| compound | symmetry | case | theory | remark | result |
|---|---|---|---|---|---|
| orthorhombic Ir1 Ti5 | #65 | - | DFT-LDA | doubtful: it includes the strain energy of another functional's geometry | total-energy difference E − E_C2/m -6.60 meV/atom |
| tetragonal Np1 Pd2 Si2 | #139 | - | r2SCAN meta-GGA | - | interband part of Im ε(ω) at a photon energy of 3 eV 8.3; interband part of Im ε(ω) at a photon energy of 5 eV 8.7 |
| hexagonal Cr3 W4 | #191 | - | r2SCAN meta-GGA | - | Drude plasma frequency 4.39 eV; Fermi-surface rms average of v$_{F}$ 2.92 ×10⁵ m/s; product of resistivity and mean free path 9.86 ×10⁻¹⁶ Ω m²; lowest free-carrier plasma energy 4.25 eV; ħω_p (max) 4.64 eV; ρλ along the most favorable axis 9.02 ×10⁻¹⁶ Ω m² |
| LaNiRhSbP | P4/nmm | - | r2SCAN meta-GGA | - | principal component of the electric field gradient at the lanthanum site 3.76 ×10²¹ V/m²; EFG asymmetry (La) 0.00; La quadrupolar coupling constant C$_{Q}$ (absolute value) 18.7 MHz; position of the highest-frequency peak in the lanthanum NQR spectrum 4.01 MHz; principal component of the electric field gradient at the nickel site -1.35 ×10²¹ V/m²; EFG asymmetry (Ni) 0.00 |
| Sr4Ir | I41/amd | - | r2SCAN meta-GGA | - | number of 5d electrons per iridium atom in filled states 8.9; barycentre of the filled part of the Ir 5d band referenced to the Fermi energy -1.81 eV |
| stillwellite-type BaBPO$_{5}$ | - | holes | HSE06 + SOC | - | S at carrier concentration 1e+18 cm⁻³ and T = 300 K 609 μV/K; S at carrier concentration 1e+19 cm⁻³ and T = 300 K 412 μV/K; S at carrier concentration 1e+20 cm⁻³ and T = 300 K 226 μV/K; S at carrier concentration 1e+21 cm⁻³ and T = 300 K 78 μV/K |
| monoclinic Cu2 La3 Ni7 | #12 | (100) surface plane, film thickness 4.1 Å | HISS | doubtful: it includes the strain energy of another functional's geometry | surface energy σ 1.23 J/m2 |
| tetragonal Co1 Fe1 Ge2 Sc1 | #119 | -2.25% (001) biaxial strain | rMS-RPBEl | - | cell volume per atom 14.4 A^3/atom |
| PtSi contact on Si(001), with In segregated at the interface | - | - | r2SCAN meta-GGA | - | interfacial energy σ 0.85 J/m2 |
| monoclinic Ac1 Na2 Sc1 Te4 | #10 | - | r2SCAN+rVV10 | - | cell volume per atom 32.6 A^3/atom |
| TiSnS4 | C2/m | - | r2SCAN+rVV10 | - | Drude plasma frequency 0.30 eV; Fermi-surface rms average of v$_{F}$ 1.55 ×10⁵ m/s; product of resistivity and mean free path 973 ×10⁻¹⁶ Ω m²; lowest free-carrier plasma energy 0.25 eV; ħω_p (max) 0.34 eV; ρλ along the most favorable axis 775 ×10⁻¹⁶ Ω m² |
| tetragonal Fe1 Pt1 Sb2 Ti2 | #122 | Te replacing Sb (TeSb), growth conditions most conducive to defect formation | r2SCAN with HSE06 band edges | further charges may be stable | formation energy (charge +1, Fermi level at VBM) -0.13 eV; formation energy (charge 0, Fermi level at VBM) 1.46 eV |
| tetragonal Cu1 Fe2 Pd3 | #123 | - | r2SCAN meta-GGA | - | interband part of Im ε(ω) at a photon energy of 0.5 eV 36; interband part of Im ε(ω) at a photon energy of 0.75 eV 28; interband part of Im ε(ω) at a photon energy of 1 eV 26; interband part of Im ε(ω) at a photon energy of 1.25 eV 25; interband part of Im ε(ω) at a photon energy of 1.5 eV 24; interband part of Im ε(ω) at a photon energy of 2 eV 24 |
| tetragonal Fe2 Ni9 Rh1 | #123 | - | r2SCAN meta-GGA | - | average imaginary part of the interband relative permittivity (800–2500 nm) 39 |
| tetragonal Ba1 Br5 Cs1 Li2 | #123 | - | HSE06 hybrid DFT | - | calculated E$_{g}$^dir 5.52 eV; calculated band-gap energy (incl. SOC) 5.39 eV |
| Rb3Y3PuS8 | R-3m | - | r2SCAN+rVV10 | - | number of 4p electrons per rubidium atom in filled states 6.0; VBM-referenced center of mass of the occupied Rb 4p partial DOS -10.33 eV; number of 4d electrons per yttrium atom in filled states 1.7; number of 6d electrons per plutonium atom in filled states 2.4; number of 5f electrons per plutonium atom in filled states 5.0; VBM-referenced center of mass of the occupied Pu 5f partial DOS -1.17 eV |
| rhombohedral Co1 Ge1 O6 Tl2 | #146 | - | r2SCAN+U | - | minimum Ge–O interatomic distance 1.89 Å; minimum Co–O interatomic distance 2.07 Å; minimum Tl–O interatomic distance 2.15 Å |
| rhombohedral Al8 La1 Sc3 | #160 | - | r2SCAN meta-GGA | - | bulk modulus K 86 GPa |
| zinc-blende GaAs | F-43m | Be on Ga's site next to a vacancy of As | r2SCAN meta-GGA | the host may rearrange around Be_Ga–v_As(-2); v_As can rearrange into a lower defect | E$_{b}$ for Be$_{Ga}^{-}$ + V$_{As}^{-}$ → (Be$_{Ga}$-V$_{As}$)$^{2-}$ (positive means attraction) -0.07 eV |
| perovskite KMgF$_{3}$ | - | - | r2SCAN meta-GGA | - | principal component of the electric field gradient at the potassium site 0.00 ×10²¹ V/m²; principal component of the electric field gradient at the magnesium site 0.00 ×10²¹ V/m²; principal component of the electric field gradient at the fluorine site 4.50 ×10²¹ V/m²; EFG asymmetry (F) 0.00 |
| monoclinic Ag4 F19 Zn6 | #5 | - | r2SCAN meta-GGA | - | density 5.08 g/cm³ |
| CuAu(101)/WO$_{3}$(001) | - | - | r2SCAN+rVV10 | this method failed a lab check: a work of adhesion's change between two substrates | ideal work of separation 0.66 J/m2; effective work of adhesion min(W$_{sep}$, 2γ_metal) 0.66 J/m2; contact angle 122 ° |
| Pnma BaCu$_{2}$Se$_{2}$(101) covered by C2/m As$_{2}$Te$_{3}$(001) | - | - | r2SCAN+rVV10 with HSE06 band edges | - | valence band step from BaCu$_{2}$Se$_{2}$ to As$_{2}$Te$_{3}$ 0.00 eV; conduction band step from BaCu$_{2}$Se$_{2}$ to As$_{2}$Te$_{3}$ -1.02 eV |
| MnGe2O6 | P42/mnm | start: r²SCAN | G₀W₀@r2SCAN | - | QP gap E$_{g}$ from r2SCAN-based G0W0 3.29 eV; minimum direct quasiparticle gap within a single spin channel (G_0W_0, r²SCAN starting point) 3.36 eV; spin splitting of the conduction band edge (r2SCAN+G0W0) 0.00 eV; spin splitting ΔE$_{VBM}$ (G₀W₀/r²SCAN) 0.00 eV |
| orthorhombic Cu5 Ge1 Pd6 | #65 | - | r2SCAN meta-GGA | - | formation energy from the elements -0.25 eV per atom |
| monoclinic Ag5 F8 In1 | #12 | - | r2SCAN meta-GGA | - | calculated electronic band gap 0.90 eV |
| rhombohedral Ga2 Ge1 O6 Zn1 | #146 | temperature: 300, bands: hse06, carriers: electrons, doping: 19 | perturbation theory (r2SCAN) | - | AMSET input high-frequency relative permittivity 4.1 |
| orthorhombic Au1 Ga2 Pd6 | #69 | - | r2SCAN meta-GGA | - | Fermi-level density of states 0.35 per eV per atom |
| C4H7BrINTe2 | Cc | - | DD-r2SCANH | - | calculated electronic band gap 3.70 eV |
| cubic Be4 Re1 V1 | #216 | - | r2SCAN meta-GGA | - | net magnetic moment μ 0.00 Bohr magnetons per atom |
| tetragonal Be1 In2 S4 | #121 | - | r2SCAN meta-GGA | - | lattice vibrational free energy at 50 K 46 meV/atom; lattice vibrational free energy at 100 K 43 meV/atom; lattice vibrational free energy at 200 K 27 meV/atom; lattice vibrational free energy at 298 K 3 meV/atom; lattice vibrational free energy at 600 K -112 meV/atom; lattice vibrational free energy at 1000 K -322 meV/atom |
| tetragonal Au2 Ba1 Sb1 Sn1 | #119 | - | r2SCAN+rVV10 | - | Bader volume averaged over Ba sites 27.0 Å3; Bader volume averaged over Au sites 27.0 Å3; Bader volume averaged over Sn sites 24.0 Å3; Bader volume averaged over Sb sites 26.7 Å3 |